Computed values

With r²SCAN+rVV10, we obtain for IrOsSbTeSeS (P21) an E_form of -0.36 eV atom⁻¹.
With DFT (r2SCAN), we obtain for SrBi₂ (P2₁/m, monoclinic) an E_form of -0.71 eV atom⁻¹.
Calculations on SrHgF₄ (P4/mmm, tetragonal) with DFT (r2SCAN) yield an E_form of -2.93 eV atom⁻¹.
Calculations on Ta₃Nb₂ (I4/mmm, tetragonal) with mBEEF yield an E_form of 0.00 eV atom⁻¹.
With DFT (r2SCAN), we obtain for Gd₂W₄O₁₅ (P2₁/c, monoclinic) an E_form of -2.71 eV atom⁻¹.
With DFT (PBEsol), we obtain for In5P2As3 (I-4m2) an E_form of -0.19 eV atom⁻¹.
With DFT (r2SCAN), we obtain for a randomly substituted solid solution of Al₀.₂₅₄Cu₀.₇₄₆ (Fm-3m, cubic) an E_form of -0.13 eV atom⁻¹.
With DFT (r2SCAN), we obtain for La₂NbO₄ (R-3m, rhombohedral) an E_form of -3.14 eV atom⁻¹.
Calculations on LaPd₃Bi₃ (P6₃/m, hexagonal) with r²SCAN+rVV10 yield an E_form of -0.56 eV atom⁻¹.
With DFT (r2SCAN), we obtain for Na₃In₃TcO₈ (R-3m, rhombohedral) an E_form of -1.82 eV atom⁻¹.
With r²SCAN+U, we obtain for Fr2LiPuI6 (Fm-3m) an E_form of -1.60 eV atom⁻¹.
With DFT (r2SCAN), we obtain for Ag₂PtZrO₅ (P2₁/c, monoclinic) an E_form of -1.33 eV atom⁻¹.
Calculations on Y2Sc3AgSe8 (R3m) with DFT (PBEsol) yield an E_form of -1.54 eV atom⁻¹.
Calculations on Ba₂EuO₄ (I4/mmm, tetragonal) with DFT (r2SCAN) yield an E_form of -2.75 eV atom⁻¹.
Calculations on MgPt₆Cu (Fm-3m, cubic) with DFT (r2SCAN) yield an E_form of -0.37 eV atom⁻¹.
With WC, we obtain for CaTl₂I₄ (C2/m, monoclinic) (remark: doubtful: it includes the strain energy of another functional's geometry) an E_form of -1.19 eV atom⁻¹.